DFT results

* triclinic K₂Se₅S₄ (P1, no. 1): r2SCAN+rVV10 me* at 6° from the (100) plane normal 0.82 mₑ, electron effective mass along a direction 6° from [011] 1.9 mₑ, electron effective mass along a direction 19° from [01−1] 3.8 mₑ
* rhombohedral RbNa₂UBr₆ (R3, no. 146): r2SCAN+U electron m* (∥ c) 28 mₑ